* NaAu [Cmcm]: DFT (r2SCAN) unit-cell volume (Z = 4) 160.6 Å³
* Ni6Ge2P [P-62m]: DFT (r2SCAN) unit-cell volume (Z = 1) 103.1 Å³
* PbBPO5 [P3_221]: MACE-MPA-0 (machine-learned potential) unit-cell volume (24 atoms) 297.3 Å³, volume per atom 12.39 Å³
* Sb2Se2Te [R-3m]: MACE-MPA-0+D3(BJ) (machine-learned potential) unit-cell volume (hexagonal axes, 15 atoms) 418.1 Å³
* LiLaSn2O6 [Fm-3m]: MACE-MPA-0+D3(BJ) (machine-learned potential) unit-cell volume 525.5 Å³, number of formula units Z 4
* Ag6SbPTe6 [R3m]: DFT-PBEsol unit-cell volume (hexagonal axes) 1131 Å³, number of formula units Z 3, volume per atom 26.93 Å³
* Ti4Ni [I4/m]: SevenNet-0 (machine-learned potential) unit-cell volume 154.1 Å³, number of atoms in the cell 10
* LaAuIn2Si [Imm2]: DFT-PBEsol unit-cell volume 225.6 Å³, number of atoms in the cell 10
* CuAuAg7 [P312]: DFT (r2SCAN) unit-cell volume 150.3 Å³, number of atoms in the cell 9
* Mg5ZnAl4N8 [P1]: PET-OMAD-S+D3(BJ) (machine-learned potential) unit-cell volume 189.6 Å³, number of formula units Z 1
* Bi2O2(TeO3) [Aem2]: r²SCAN+D4 unit-cell volume (64 atoms) 1052 Å³, volume per atom 16.44 Å³
* Cs3NbO4 [Imm2]: hybrid DFT (HSE06) unit-cell volume (16 atoms) 430.8 Å³, volume per atom 26.92 Å³
* fcc In: DFT (LDA) unit-cell volume 99.49 Å³, number of atoms in the cell 4
* ZnNiTe [R3m]: r²SCAN+rVV10 unit-cell volume (hexagonal axes, Z = 6) 349.0 Å³
* Mg2CuZn3 [R-3m]: DFT (r2SCAN) unit-cell volume (hexagonal axes, Z = 3) 276.3 Å³, volume per atom 15.35 Å³
* CsCuSe [Cmcm]: DFT (r2SCAN) unit-cell volume 491.3 Å³, number of formula units Z 4